r2SCAN run on CeFe8Rh4 in I4/mmm, No. 139 finished: unit cell volume (26 atoms) = 381.9 Å³, volume per atom = 14.69 Å³
optB88-vdW run on FeAsSe in P21/c, No. 14 finished: unit cell volume = 197.1 Å³, number of formula units Z = 4, volume per atom = 16.42 Å³
PET-OMAD-S (machine-learned potential) run on Mg4CuAg3Sb4 in P-43m, No. 215 finished: unit cell volume (Z = 1) = 261.6 Å³
PBE run on H4MgO2Cl2 in C2/m, No. 12 finished: unit cell volume = 244.1 Å³, number of atoms in the cell = 18
SCAN run on ScZrRuIn in P4mm, No. 99 finished: unit cell volume (Z = 1) = 77.32 Å³, volume per atom = 19.33 Å³
r2SCAN run on KBaPO4 in Pnma finished: unit cell volume = 436.8 Å³, number of formula units Z = 4
BEEF-vdW run on YCu in Cmcm, No. 63 finished: unit cell volume = 176.0 Å³, number of atoms in the cell = 8, volume per atom = 21.99 Å³
r2SCAN run on Fe5IrSi2 in P-4m2, No. 115 (remark: doubtful) finished: unit cell volume (8 atoms) = 93.53 Å³, volume per atom = 11.69 Å³